Computed values

formula; symmetry; theory; conventional cell volume (hexagonal axes) [Å³]; number of atoms in the cell
In₂NSb; R3m, No. 160; PET-OMat-S (machine-learned potential); 295.9; 12